Calculated properties

Q: What does r2SCAN+rVV10 give for cubic LaAlO3(110) with a CoSi2(110) overlayer (remark: this method failed a lab check: work of separation)?
A: The separation work is 1.85 J/m^2.

Q: What does r2SCAN+rVV10 give for a Ca(001) coating on VB(111)?
A: The ideal work of separation (W_sep) is 2.08 J/m^2, the W_adh (upper limit 2 × metal surface energy) is 1.10 J/m^2, the contact angle is 0 ° and the film–substrate separation is 2.12 angstrom.

Task: estimate the r2SCAN+rVV10 result for Si(110) with a CuAlS2(110) overlayer, fit 2.
Answer: separation work 2.02 J/m^2 and shortest interatomic distance across the interface 2.25 angstrom

Task: estimate the r2SCAN+rVV10 result for a Pt(111) coating on Sb2O3(100) (remark: this method failed a lab check: a work of adhesion's change between two substrates).
Answer: ideal work of separation (W_sep) 0.99 J/m^2, W_adh (upper limit 2 × metal surface energy) 0.99 J/m^2 and contact angle 122 °

Task: estimate the r2SCAN+rVV10 result for P-4m2 AlInAs2(100) [zincblende (110)] on Fd-3m ZnGa2O4(110), fit 2.
Answer: separation work 1.75 J/m^2, shortest interatomic distance across the interface 1.81 angstrom and potential step due to the interface dipole -0.0162 eV

Task: estimate the r2SCAN+rVV10 result for BaCu2Se2(100) with a Cu3Ge(001) overlayer (remark: this method failed a lab check: work of separation).
Answer: separation work 1.53 J/m^2

Q: What does r2SCAN+rVV10 give for HfSiO4(101) with a Ti3AlC2(0001) overlayer (remark: this method failed a lab check: work of separation)?
A: The separation work is 1.78 J/m^2.

Task: estimate the r2SCAN+rVV10 result for Au(100) with a LaBi(100) overlayer.
Answer: separation work 1.74 J/m^2, shortest interatomic distance across the interface 2.87 angstrom and contact potential difference -1.34 eV